DFT results

At the r2SCAN+D3(BJ) level, a freestanding sheet of In$_2$TeSe [P6$_3$mc, hexagonal] (1 layer) (remark: doubtful) shows a valence band maximum below the vacuum level of 5.9 eV.
According to DFT-HSE06, the (10$\bar{1}$2) facet of Sr$_3$Mg$_2$Cu$_2$As$_4$ [P$\bar{3}$m1, trigonal] (half a plane of Sr termination above Cu, from the bulk band edges) has a valence band maximum below the vacuum level of 2.8 eV.
At the DFT-r2SCAN level, the (100) surface of Ag2HgSiSe2S2 [C2] (ending in half a plane of Ag over Se, from the bulk band edges) shows a valence band maximum below the vacuum level of 5.1 eV.
According to DFT-r2SCAN, the (01$\bar{1}$2) facet of dolomite-type CaSn(BO$_3$)$_2$ has a valence band maximum below the vacuum level of 7.7 eV.
According to DFT-r2SCAN, the (0001) facet of InGaO$_3$ [R$\bar{3}$, rhombohedral] (Ga termination above 3 O, from the bulk band edges) has a valence band maximum below the vacuum level of 7.1 eV.
At the r2SCAN+rVV10 level, the (110) facet of chalcopyrite-type LiPN$_2$ shows a valence band maximum below the vacuum level of 6.3 eV.
At the DFT-HSE06 level, the (11-20) surface of ZnMnS2 [P3m1] (ending in ZnMnS2 over ZnMnS2, from the bulk band edges) shows a valence band maximum below the vacuum level of 6.6 eV.
At the DFT-HSE06 level, the (100) facet of CdZn$_3$Se$_4$ [P$\bar{4}$m2, tetragonal] (Zn$_2$Se$_2$ termination above CdZnSe$_2$, from the bulk band edges) shows a valence band maximum below the vacuum level of 6.3 eV.